Compound	Symmetry	System	Method	Remark	Result
La6Sb2PTe3	C2/m, no. 12	-	r2SCAN+rVV10	-	mean atomic volume 33 Å³ per atom
CsNaMg2P2	P4mm, no. 99	-	DFT-r2SCAN	-	formation enthalpy -0.7 eV per atom
Al2VS4	C2/m, no. 12	-	r2SCAN shifted to the HSE06 gap	-	n (λ = 589 nm, E at 6° to c) 2.55; refractive index at 589 nm for light polarized at 49° to a 2.63; index of refraction at 39° to the b-axis for a wavelength of 589 nm 2.64
Ba3SrPd	Pm-3m, no. 221	-	DFT-r2SCAN	-	reflectivity (450 nm) 34 %; reflectivity (550 nm) 56 %; reflectivity (633 nm) 65 %; reflectivity (650 nm) 63 %
NaCl-type praseodymium monoarsenide	-	(100) slab, PrAs-terminated, with PrAs beneath	r2SCAN+rVV10	-	surface energy per unit area 0.8 J m-2
NpCu2Ge2	I4/mmm, no. 139	-	DFT-r2SCAN	-	unscreened Drude plasma energy 3.86 eV; lowest bulk plasmon energy 15.76 eV; fraction of incident sunlight absorbed by an opaque specimen 46 %; daylight transmittance of a 10 nm film 26 %; mean imaginary dielectric constant ε₂ due to interband transitions at wavelengths of 800 to 2500 nm 28
La6Al2Ge	P-62m, no. 189	-	DFT-r2SCAN	metallic, and in good metals electrons carry most of the heat	Pugh's ductility index (B/G) 2.54; longitudinal acoustic velocity 3.36 km/s; transverse elastic wave velocity vt 1.71 km/s; average sound speed v_avg 1.91 km/s; T_Debye 180 K; minimal lattice thermal conductivity (k_min) 0.38 W/(m K)
Sr5Cu2O8	I4/mmm, no. 139	-	DFT-r2SCAN	-	specific heat at constant volume at 298 K 0.450 kJ/(kg K)
Gd3As2Bi	P-3m1, no. 164	-	MACE-MPA-0 (machine-learned potential)	-	lowest zone-center optical phonon frequency (negative if imaginary) 69.63 cm-1
ScPtGaAl	Amm2	-	DFT-r2SCAN	-	incompressibility 127 GPa
Sr4P2O	P21/m, no. 11	-	r2SCAN+rVV10 shifted to the HSE06 gap	-	index of refraction for b-polarized light (589 nm) 3.04; nc(589 nm) 3.00; refractive index at 589 nm normal to the bc plane 3.29
LiTl2UCl6	P21/c, no. 14	-	r2SCAN+U	-	net spin moment 0.3 Bohr magnetons per atom
Al2GeTe	I-42d	-	Boltzmann equation in r2SCAN	-	κl,avg (300 K, phonon BTE, r2SCAN) 22.35 W/(m K); smallest principal value of the lattice thermal conductivity tensor at 300 K from the Boltzmann transport equation with r²SCAN 21.46 W/(m K); anisotropy factor κ_lat(max)/κ_lat(min) at T = 300 K from the BTE with the r2SCAN meta-GGA 1.06; mean fractional phonon linewidth at T = 300 K from r²SCAN Boltzmann transport calculations 0.72 %; ratio of coherence conductivity κc to total lattice thermal conductivity κL at 300 K (BTE with the r2SCAN functional) 0.68 %
copper	-	-	DFT-r2SCAN	-	averaged Cu self-IFC 120 N/m
Lu2Cu2O5	C2/m	-	DFT-r2SCAN	-	ρ_calc 8.792 g/cm3; average distance from each atom to its closest neighbor 1.969 Å; a 12.10 Å; b 3.875 Å; unit-cell edge length c 4.802 Å; β angle of the conventional unit cell 110.9 degrees
SmMn6Sn6	P6/mmm, no. 191	-	DFT-r2SCAN	-	electron occupation of the 5p subshell per tin atom 3.0; barycentre of the filled part of the Sn 5p band referenced to the Fermi energy -3.19 eV
Am4NiCu3	Pm, no. 6	-	DFT-r2SCAN	-	net spin moment 3.6 Bohr magnetons per atom
Mg3Rh4Al	P4/mmm, no. 123	-	DFT-PBEsol	-	formation enthalpy -0.6 eV per atom
Nb2Pd9Zn	P4/mmm, no. 123	-	DFT-r2SCAN	-	elastic tensor component C11 281 GPa; elastic tensor component C12 157 GPa; elastic tensor component C13 154 GPa; elastic tensor component C33 266 GPa; elastic tensor component C44 104 GPa; elastic tensor component C66 109 GPa
CuGaTiTe3	P21/m, no. 11	-	r2SCAN+rVV10	-	electron occupation of the 3d subshell per copper atom 9.8; barycentre of the filled part of the Cu 3d band referenced to the Fermi energy -3.24 eV; electron occupation of the 4s subshell per gallium atom 1.8; barycentre of the filled part of the Ga 4s band referenced to the Fermi energy -4.87 eV; electron occupation of the 4p subshell per gallium atom 1.3; electron occupation of the 3d subshell per titanium atom 2.8
MgInGa6	P4/mmm	-	DFT-r2SCAN	-	elastic tensor component C11 67.3 GPa; elastic tensor component C12 48.7 GPa; elastic tensor component C13 49.6 GPa; elastic tensor component C33 69.4 GPa; elastic tensor component C44 -0.2 GPa; elastic tensor component C66 11.6 GPa
ZnSe3O9	Cc, no. 9	-	DFT-r2SCAN	-	Pugh's ductility index (B/G) 3.07; longitudinal acoustic velocity 3.08 km/s; transverse elastic wave velocity vt 1.47 km/s; average sound speed v_avg 1.65 km/s; T_Debye 198 K; minimal lattice thermal conductivity (k_min) 0.54 W/(m K)
disodium trisilicate	C2/c, no. 15	-	DFT-r2SCAN	-	Pugh's ductility index (B/G) 1.51; longitudinal acoustic velocity 7.97 km/s; transverse elastic wave velocity vt 4.73 km/s; average sound speed v_avg 5.23 km/s; T_Debye 720 K; minimal lattice thermal conductivity (k_min) 2.1 W/(m K)
CaZnSbF	P4/nmm, no. 129	free holes	HSE06 + SOC	-	thermoelectric power at 600 K and a carrier density of 1e+18 cm⁻³ 620 μV K⁻¹; thermoelectric power at 600 K and a carrier density of 1e+19 cm⁻³ 426 μV K⁻¹; thermoelectric power at 600 K and a carrier density of 1e+20 cm⁻³ 252 μV K⁻¹; thermoelectric power at 600 K and a carrier density of 1e+21 cm⁻³ 94 μV K⁻¹